Calculated properties

compound & symmetry & functional & remark & result \\
\hline
YAl$_2$GaN$_4$ & Cmmm & HSE & - & volume of the conventional unit cell 163.3 Å³; number of atoms in the cell 16 \\
Sr2CoTaO6 & Fm-3m & r²SCAN & - & unit cell volume (40 atoms) 468.4 Å³; volume per atom 11.71 Å³ \\
CsSbO$_3$ & C2/m & PBE0 & - & unit-cell volume (40 atoms) 711.6 Å³ \\
KAlMo2O8 & P-3m1 & HSE & - & volume of the unit cell 193.5 Å³; number of atoms in the cell 12 \\
EuMg$_7$Ga$_8$Al$_8$O$_{32}$ & C2 & r²SCAN & - & unit cell volume (Z = 2) 1111 Å³ \\
TaCoB & Pmmn & r²SCAN & - & unit cell volume 325.2 Å³; number of formula units Z 10 \\
iron & Fm-3m & GGA-PBEsol & doubtful & cell volume 39.37 Å³; number of atoms in the cell 4 \\
Cs$_2$AuRhCl$_6$ & Fm-3m & r²SCAN & - & unit-cell volume 1046 Å³; number of formula units Z 4 \\
Mn$_4$InAl & Cmmm & GGA-PBEsol & - & unit-cell volume 149.8 Å³; number of formula units Z 2 \\
La$_4$CoSn & C2/m & r²SCAN & - & cell volume (Z = 4) 720.0 Å³ \\
TiSi$_2$O$_6$ & C2/c & r2SCANh & - & conventional cell volume (36 atoms) 416.2 Å³; volume per atom 11.56 Å³ \\
ordered Mg$_{0.25}$Cd$_{0.25}$Zn$_{0.5}$S & Cm & PET-OMat-S (machine-learned potential) & - & volume of the conventional unit cell (16 atoms) 357.5 Å³ \\
Sc$_2$TiZn & P4/mmm & mBEEF & - & conventional cell volume 79.13 Å³; number of atoms in the cell 4; volume per atom 19.78 Å³ \\
scandium aluminate & I4/mcm & GGA-PBEsol & - & volume of the unit cell (20 atoms) 187.3 Å³; volume per atom 9.365 Å³ \\
calcium titanate & Pbcm & r2SCANh & - & unit cell volume (Z = 8) 445.6 Å³ \\
Rh$_3$Ga & Pm-3m & PET-OMat-S (machine-learned potential) & - & unit cell volume (Z = 1) 56.66 Å³; volume per atom 14.17 Å³ \\
Nb$_2$CuCS$_2$ & P3m1 & GGA-PBEsol & - & unit-cell volume (6 atoms) 85.58 Å³ \\
SrAuH$_3$ & R3m & r2SCAN+rVV10 & - & unit cell volume (hexagonal axes, Z = 3) 210.3 Å³ \\
Na$_3$LiNpO$_5$ & Cm & GGA-PBEsol & - & unit cell volume 246.4 Å³; number of atoms in the cell 20 \\
Tl$_4$Pb$_3$Se$_5$ & R-3m & r2SCAN+rVV10 & - & cell volume V (hexagonal axes, 36 atoms) 1105 Å³ \\
Hf$_3$VO$_8$ & Amm2 & GGA-PBE & - & unit cell volume 261.0 Å³; number of formula units Z 2 \\
BiAu$_3$S$_3$ & R-3c & r2SCAN+D4 & - & cell volume (hexagonal axes, 42 atoms) 1005 Å³ \\
Hg$_3$Sb & Fm-3m & r²SCAN & - & cell volume V (16 atoms) 409.7 Å³ \\
AgSe & Pbca & r²SCAN & - & unit cell volume (16 atoms) 368.0 Å³; volume per atom 23.00 Å³ \\